Calculated properties

Within DFT-r2SCAN, ScZrCoCu [F-43m] is found to have a DOS at the Fermi level of 0.59 per eV per atom.

Within DFT-r2SCAN, MoO3 [P-1] is found to have a K/μ of 1.04, a vl of 4.25 km s⁻¹, a transverse sound velocity of 2.75 km s⁻¹, a Debye-averaged speed of sound of 3.02 km s⁻¹, a characteristic Debye temperature Θ of 379 K and a κph,min of 0.96 W/(m·K). Experimentally, MoO3 (Pnma) has a Debye temperature of 340 K (calorimetric, specific heat).

Within PBEsol with spin–orbit coupling, Ca6Sn2ON [Fm-3m] is found to have a temperature coefficient of resistivity at 300 K of 0.37 % per K, an electrical resistivity at 77 K of 6.8 μΩ-cm, a ρ_wire (8 nm, 300 K, best of three axes) of 75 μΩ-cm, an electronic mean free path λ at T = 300 K weighted by contribution to the current of 7.7 nm, a τ_Drude (300 K) of 17 fs and a Wiedemann–Franz electronic thermal conductivity at 300 K of 17 W/(m·K).

CuInSn2 [R3m] was studied in DFT-r2SCAN, where its optical dielectric constant (real part, 633 nm) equals -22 and its ε″(633 nm) equals 20.